Within DFT-HSE06, orthorhombic Al2 Ga1 In1 Sb4 (P222) (remark: doubtful: it includes the strain energy of another functional's geometry) is found to have a ΔE_f of 0.0 eV per atom.
Within DFT-HSE06, gold at a substitutional site complexed with manganese at an interstitial site in Si is found to have a complex binding energy (Au_Si^{0} + Mn_i^{+} → (Au_Si-Mn_i)^{+}, positive if bound) of 1.42 eV, a complex binding energy (Au_Si^{-} + Mn_i^{+} → (Au_Si-Mn_i)^{0}, positive if bound) of 1.64 eV and a complex binding energy (Au_Si^{-} + Mn_i^{0} → (Au_Si-Mn_i)^{-}, positive if bound) of 1.79 eV.